Compound, Symmetry, Functional, net magnetic moment μ [μB per atom]
AlNi2Gd2, #71, r2SCAN meta-GGA, 0.00